First-principles data

Compound, Symmetry, Functional, Net magnetic moment [μB per atom]
HfU3Tl3S8, R-3m, r²SCAN+rVV10, 0.00
ZrAl3-type Pd3Mn, -, DFT (r2SCAN), 0.00